Hf2Zn2Al (P4/mbm) by DFT (r2SCAN) → width of the hyperbolic region 0.00 eV, average interband dielectric loss factor ε″ over the 800–2500 nm band 29
LaAg6Zn2 (P4/mmm) by DFT (r2SCAN) → width of the hyperbolic region 0.00 eV, average interband dielectric loss factor ε″ over the 800–2500 nm band 60
orthorhombic indium telluride InTe3 (Cmcm) by r2SCAN+rVV10 → width of the hyperbolic region 0.75 eV, average interband dielectric loss factor ε″ over the 800–2500 nm band 27
monoclinic Y4RuIn2 intermetallic (C2/m) by DFT (r2SCAN) → width of the hyperbolic region 0.00 eV, average interband dielectric loss factor ε″ over the 800–2500 nm band 33
tetragonal copper palladium tin sulfide Cu2PdSnS4 (I-42m) by DFT (r2SCAN) → width of the hyperbolic region 0.00 eV, average interband dielectric loss factor ε″ over the 800–2500 nm band 11
tetragonal YVFe2 intermetallic (P4/mmm) by DFT (r2SCAN) → width of the hyperbolic region 0.00 eV, average interband dielectric loss factor ε″ over the 800–2500 nm band 38
Hf3Si (I4/mmm) by DFT (r2SCAN) → width of the hyperbolic region 0.00 eV, average interband dielectric loss factor ε″ over the 800–2500 nm band 44
rhombohedral Ca2Mg7 intermetallic (R-3m) by DFT (r2SCAN) → width of the hyperbolic region 0.00 eV, average interband dielectric loss factor ε″ over the 800–2500 nm band 43
tetragonal Ba2Pd3PtGa4 intermetallic (P-4m2) by DFT (r2SCAN) → width of the hyperbolic region 0.00 eV, average interband dielectric loss factor ε″ over the 800–2500 nm band 41
BaYMg2Au4 (R-3m) by DFT (r2SCAN) → width of the hyperbolic region 0.00 eV, average interband dielectric loss factor ε″ over the 800–2500 nm band 31
Mg2Ag2Zn3 (C2/m) by DFT (r2SCAN) → width of the hyperbolic region 0.00 eV, average interband dielectric loss factor ε″ over the 800–2500 nm band 41
orthorhombic SrPdAl intermetallic (Pbcm) by DFT (r2SCAN) → width of the hyperbolic region 0.00 eV, average interband dielectric loss factor ε″ over the 800–2500 nm band 31
La4Pt2Ga5 (P2/m) by DFT (r2SCAN) → width of the hyperbolic region 0.00 eV, average interband dielectric loss factor ε″ over the 800–2500 nm band 47
orthorhombic CdBi2 intermetallic (Pnnm) by r2SCAN+rVV10 → width of the hyperbolic region 0.00 eV, average interband dielectric loss factor ε″ over the 800–2500 nm band 35
CuZnIn2 (Amm2) by DFT (r2SCAN) → width of the hyperbolic region 0.00 eV, average interband dielectric loss factor ε″ over the 800–2500 nm band 47
triclinic Mg2Pd3Zn6 intermetallic (P-1) by DFT (r2SCAN) → width of the hyperbolic region 0.00 eV, average interband dielectric loss factor ε″ over the 800–2500 nm band 39
Ba3Pd2Sn7 (Cmmm) by DFT (r2SCAN) → width of the hyperbolic region 0.00 eV, average interband dielectric loss factor ε″ over the 800–2500 nm band 33
La3Ni4Ge2 (C2/m) by DFT (r2SCAN) → width of the hyperbolic region 0.00 eV, average interband dielectric loss factor ε″ over the 800–2500 nm band 40
orthorhombic SrCa5Ga6 intermetallic (Cmmm) by DFT (r2SCAN) → width of the hyperbolic region 0.00 eV, average interband dielectric loss factor ε″ over the 800–2500 nm band 25
monoclinic Sc2Ag8Zn intermetallic (C2/m) by DFT (r2SCAN) → width of the hyperbolic region 0.00 eV, average interband dielectric loss factor ε″ over the 800–2500 nm band 34
Sr7Al13 (P-3m1) by DFT (r2SCAN) → width of the hyperbolic region 0.00 eV, average interband dielectric loss factor ε″ over the 800–2500 nm band 38
tetragonal Ba2MgAu3Ga4 intermetallic (P-4m2) by DFT (r2SCAN) → width of the hyperbolic region 0.00 eV, average interband dielectric loss factor ε″ over the 800–2500 nm band 28
orthorhombic TiTaNbMo intermetallic (Imm2) by DFT (r2SCAN) → width of the hyperbolic region 0.00 eV, average interband dielectric loss factor ε″ over the 800–2500 nm band 49
tetragonal YPd8Pt4 intermetallic (I4/mmm) by DFT (r2SCAN) → width of the hyperbolic region 0.00 eV, average interband dielectric loss factor ε″ over the 800–2500 nm band 57
tetragonal La2ScIn intermetallic (P4/mmm) by DFT (r2SCAN) → width of the hyperbolic region 0.00 eV, average interband dielectric loss factor ε″ over the 800–2500 nm band 45
orthorhombic La2PtGa3 intermetallic (Pmm2) by DFT (r2SCAN) → width of the hyperbolic region 0.00 eV, average interband dielectric loss factor ε″ over the 800–2500 nm band 37
Ca6CuN (C2/m) by r2SCAN+rVV10 → width of the hyperbolic region 0.00 eV, average interband dielectric loss factor ε″ over the 800–2500 nm band 23
tetragonal LaAu4 intermetallic (I4/mmm) by DFT (r2SCAN) → width of the hyperbolic region 0.00 eV, average interband dielectric loss factor ε″ over the 800–2500 nm band 29
tetragonal YScAgAu intermetallic (P4mm) by DFT (r2SCAN) → width of the hyperbolic region 0.00 eV, average interband dielectric loss factor ε″ over the 800–2500 nm band 30
tetragonal Sc2Mg8Ag intermetallic (P4/mmm) by DFT (r2SCAN) → width of the hyperbolic region 0.00 eV, average interband dielectric loss factor ε″ over the 800–2500 nm band 41
tetragonal lanthanum platinum gold germanide La2Pt4AuGe3 (P-4m2) by DFT (r2SCAN) → width of the hyperbolic region 0.00 eV, average interband dielectric loss factor ε″ over the 800–2500 nm band 33
trigonal ordered Na2Ba0.25Sr0.75 (P3m1) by DFT (r2SCAN) → width of the hyperbolic region 0.00 eV, average interband dielectric loss factor ε″ over the 800–2500 nm band 20